{"compound": "orthorhombic K2ZrSi3O9·H2O", "space_group": "No. 19", "method": "DFT (r2SCAN)", "unit cell volume (72 atoms) [Å³]": 984.2}
{"compound": "orthorhombic sodium triniobate", "space_group": "No. 59", "method": "DFT (r2SCAN)", "unit cell volume (24 atoms) [Å³]": 341.0}
{"compound": "triclinic Sr3CaPd4In2", "space_group": "No. 1", "method": "DFT (PBEsol)", "unit cell volume [Å³]": 242.9, "number of atoms in the cell": 10}
{"compound": "trigonal MgSnTaS6", "space_group": "No. 149", "method": "DFT (r2SCAN)", "unit cell volume (Z = 1) [Å³]": 198.6}